Simulation summary

Q: What does DFT (r2SCAN) give for Ca2Nb2O7 in Cmc21 (remark: without LO-TO splitting)?
A: The top zone-centre optical mode is 887 cm⁻¹.

Q: What does r2SCAN+rVV10 give for TaPt2Se3 in P21/m?
A: The EFG Vzz (Ta) is -19.2 ×10²¹ V/m², the Ta quadrupolar asymmetry parameter ηQ is 0.24, the absolute value of the nuclear quadrupole coupling constant of tantalum is 1472 MHz and the position of the highest-frequency peak in the tantalum NQR spectrum is 314 MHz.

Q: What does DFT (r2SCAN) give for monoclinic Sr2PtCu in P21/m?
A: The Fermi-level density of states is 0.36 per eV per atom.

Task: estimate the MACE-MPA-0 (machine-learned potential) result for Mg_Co^0 in orthorhombic MgZrCo in Cmcm (relative to the pure elements, supercell of 36 atoms).
Answer: E_f 1.3 eV

Task: estimate the r2SCAN+rVV10 result for orthorhombic Sr4N2Cl5 in Immm.
Answer: VB1–VB2 splitting in the spin channel of the VBM 0.61 eV

Task: estimate the r2SCAN+rVV10 result for PdCoO2(0001) on an yttrium scandate (110) substrate.
Answer: shortest distance across the interface 2.00 Å and interface dipole potential 1.41 eV

Q: What does LAK give for PdNiSn2 in P4mm (+4.5% biaxial strain in the (001) plane, other dimensions held)?
A: The electronic density of states near the Fermi level (within about 0.2 eV) is 0.425 states/eV per atom and the average Fermi velocity is 5.661 10⁵ m/s.

Task: estimate the r2SCAN+U result for trigonal CoAlOsO6 in P-31c.
Answer: average Co Bader charge 1.54 e, average Al Bader charge 2.59 e, average Os Bader charge 2.70 e and average O Bader charge -1.14 e